Computed values

- Ba2RhRuSi2 [No. 115]: AM05+SOC (remark: doubtful: it includes the strain energy of another functional's geometry) formation energy -0.67 eV/atom
- AgCsF6Ge [No. 149]: PET-MAD-S 1.6 (machine-learned potential) formation energy -2.53 eV/atom